Computed values

intermetallic Ba$_{2}$PdAu$_{2}$ (C2/m) by r2SCAN meta-GGA => states at Fermi level with spin-orbit coupling 0.47 per eV per atom
intermetallic Ru$_{4}$RhPt$_{4}$ (I4/mmm) by r2SCAN meta-GGA => mean Bader basin volume (Ru) 13.0 Å³, mean Bader basin volume (Rh) 13.9 Å³, mean Bader basin volume (Pt) 15.7 Å³
CePaV$_{2}$O$_{8}$ (cerium protactinium vanadium oxide) (C2) by r2SCAN+U => effective density of valence states at 300 K 3.6e+20 per cm³, distance to the next valence band of its spin 0.24 eV, distance to the valence top of the other spin 1.96 eV
amorphous Si80B20 oxynitride with 69% N by r2SCAN+rVV10 (remark: a learned potential made the glass) => harmonic heat capacity (500 K) 1.00 J/(g K), harmonic heat capacity (600 K) 1.08 J/(g K)
Ni$_{2}$Si (100) on PtS (101) by r2SCAN+rVV10 with HSE06 band edges (remark: this method failed a lab check: a barrier's change between two metals on one substrate) => electron barrier 0.67 eV, hole barrier 0.90 eV
La$_{2}$TiNbGe$_{2}$ (lanthanum titanium niobium germanide) (P$\bar{4}$m2), (001) biaxial strain, ε = -1% by MACE-MPA-0 (machine-learned potential) => lowest optical phonon at the zone centre (negative if imaginary) 66.13 cm⁻¹
vanadium(V) oxyfluoride (P2$_{1}$/c) by GW (G₀W₀@r2SCAN) => theoretical band gap 7.1 eV
intermetallic Mg$_{3}$In$_{3}$Ga$_{2}$ (C2/m) by r2SCAN meta-GGA => mean Bader basin volume (Mg) 8.1 Å³, mean Bader basin volume (In) 33.0 Å³, mean Bader basin volume (Ga) 24.6 Å³